{"formula": "Zn4TeS3", "sg": "Pmn21, no. 31", "case": "temperature: 600, bands: hse06, carriers: holes, doping: 19", "xc": "strained cells' levels (r²SCAN, without spin-orbit coupling)", "valence-band deformation potential [eV]": 2.2}
{"formula": "ThCoBi", "sg": "F-43m, no. 216", "case": "temperature: 900, bands: hse06, carriers: holes, doping: 19", "xc": "strained cells' levels (r²SCAN, without spin-orbit coupling)", "valence-band deformation potential [eV]": 1.4}
{"formula": "BeGeN2", "sg": "P41212, no. 92", "xc": "strained cells' levels (r²SCAN, without spin-orbit coupling)", "valence-band deformation potential [eV]": 1.8}
{"formula": "GaAlSb2", "sg": "R3m, no. 160", "xc": "strained cells' levels (r²SCAN, without spin-orbit coupling)", "valence-band deformation potential [eV]": 3.0}
{"formula": "NbSe2I2", "sg": "C2/m, no. 12", "xc": "strained cells' levels (r²SCAN, without spin-orbit coupling)", "valence-band deformation potential [eV]": 0.8}
{"formula": "AgHgTeCl", "sg": "Pbam", "xc": "strained cells' levels (r²SCAN, without spin-orbit coupling)", "valence-band deformation potential [eV]": 3.1}
{"formula": "YGeSbTe4", "sg": "Cm", "xc": "strained cells' levels (r²SCAN, without spin-orbit coupling)", "valence-band deformation potential [eV]": 2.1}
{"formula": "Ga4GeSb2Te", "sg": "I-42m, no. 121", "case": "temperature: 600, bands: hse06, carriers: holes, doping: 19", "xc": "strained cells' levels (r²SCAN, without spin-orbit coupling)", "valence-band deformation potential [eV]": 2.0}